When the (110) surface of SrSi6N8 (space group Imm2) (ending in half a plane of Sr over N) is calculated with r²SCAN, the surface energy σ is 2.0 J m-2.
We ran HSE06 on a (110)-oriented surface of Cd$_{4}$S$_{2}$SeTe (space group I$\bar{4}$2m, No. 121) (top layer Cd$_{2}$TeSe, then Cd, from the bulk band edges) and found that its surface electron affinity (EA) is 4.7 eV.
When BaAl2O(BO3)2 (space group R32) is calculated with r²SCAN, the bulk elastic modulus is 96 GPa.
When neutral $\mathrm{Ge_{Au}}$ in AuGe$_{2}$Zr (space group P4/mmm, No. 123) (32 atoms per supercell, pure elements as reference) is calculated with MACE-MPA-0 (machine-learned potential), the energy of formation is 0.7 eV.
When OS$_{7}$Si$_{4}$ (space group P1, No. 1) (at the lattice parameters of Ge$_{4}$S$_{7}$O) is calculated with r²SCAN, the lowest optical-branch frequency at the BZ center (negative for an imaginary mode) is 52.88 cm^-1.
When orthorhombic BaY2NiO5 (space group Immm, orthorhombic) is calculated with r²SCAN, the magnetic transition temperature from mean-field theory (MFT) is 270 K and the paramagnetic Curie temperature θ$_{p}$ is -256 K.
When AlAu$_{2}$InS$_{2}$Se$_{2}$ (space group P1, No. 1) is calculated with HISS, the calculated smallest valence-to-conduction band gap at the same k-point is 3.154 eV, the Voigt–Reuss–Hill shear modulus is 15.08 GPa, the E$_{VRH}$ is 38.03 GPa, the ν$_{H}$ is 0.261, the longitudinal wave velocity of the polycrystalline aggregate is 2.691 km s⁻¹ and the S-wave velocity of the polycrystalline material is 1.530 km s⁻¹.
We ran r²SCAN on BNOSr (space group P2$_{1}$/c, No. 14) (at T = 300 K) and found that its frequency at which the normalised accumulated lattice thermal conductivity for 100 nm crystallites reaches 50% is 62 cm^-1 and its frequency at which the normalised accumulated lattice thermal conductivity for 100 nm crystallites reaches 90% is 164 cm^-1.
When MgMn2S4 (space group P2/m) is calculated with r²SCAN, the elastic tensor component C$_{44}$ is 40.9 GPa, the elastic tensor component C$_{55}$ is 23.4 GPa, the elastic tensor component C$_{66}$ is 42.1 GPa, the elastic tensor component C$_{15}$ is 1.1 GPa, the elastic tensor component C$_{25}$ is 1.9 GPa and the elastic tensor component C$_{35}$ is 7.0 GPa.
When Al$_{3}$Ca$_{2}$H$_{3}$O$_{8}$ (space group Cmce, No. 64) is calculated with r²SCAN, the calculated minimum direct band gap is 5.35 eV.
When holes in MgZnO2 (space group P3m1) is calculated with HSE06 + SOC, the max. power factor/τ (T = 300 K) is 17 ×10¹⁰ W/(m K² s), the max. power factor/τ (T = 600 K) is 46 ×10¹⁰ W/(m K² s) and the max. power factor/τ (T = 900 K) is 68 ×10¹⁰ W/(m K² s).
When the HgCdTe (12.5% Hg)/CdMgTe (43.75% Cd) interface (substrate: CdTe(001)) is calculated with HSE06 + SOC, the electron barrier from the first layer into the second layer is 0.706 eV, the hole barrier from the first layer into the second layer is 0.420 eV, the calculated bandgap of the first layer is 1.013 eV and the calculated bandgap of the second layer is 2.139 eV.
When B$_{4}$ScTi (space group P6/mmm, No. 191) is calculated with r²SCAN, the average QTAIM atomic volume of Sc is 9.4 Å³, the average QTAIM atomic volume of Ti is 8.4 Å³ and the average QTAIM atomic volume of B is 9.4 Å³.
We ran r2SCAN+rVV10 on PtP2O6F2 (space group P-3) (at 300 K) and found that its median mean free path of heat carriers is 61 nm, its median group velocity v$_{g}$ of the heat carriers is 3.1 km s⁻¹ and its median phonon scattering time for heat-carrying modes is 18 ps.
We ran r2SCAN+rVV10 on Cs$_{2}$HHgO (space group P2$_{1}$/m, No. 11) and found that its wavelength at the reflectance minimum is 470 nm and its reflectivity at the dip is 4 %.
We ran r²SCAN on Ca2Cu(PO4)2 (space group P-1) and found that its elastic tensor component C$_{24}$ is -14.7 GPa, its elastic tensor component C$_{25}$ is -0.6 GPa, its elastic tensor component C$_{26}$ is -12.5 GPa, its elastic tensor component C$_{34}$ is -13.1 GPa, its elastic tensor component C$_{35}$ is 10.0 GPa and its elastic tensor component C$_{36}$ is -1.5 GPa.